DFT results

Ta₃MoS₇Se (P3m1) / PBE+D3(BJ) / cell volume V (Z = 1): 225.5 Å³
Bi4P4Te3S3 (P2/m) / PBEsol / unit cell volume: 345.8 Å³ / number of atoms in the cell: 14
yttrium nickel sulfide (Y₂Ni₂S₅) (Pnma) / r²SCAN+rVV10 / cell volume V (36 atoms): 640.8 Å³ / volume per atom: 17.80 Å³
Ruddlesden-Popper Ba₂SnO₄ (I4/mmm) / rigid-ion Morse (force field) / volume of the conventional unit cell: 229.1 Å³ / number of atoms in the cell: 14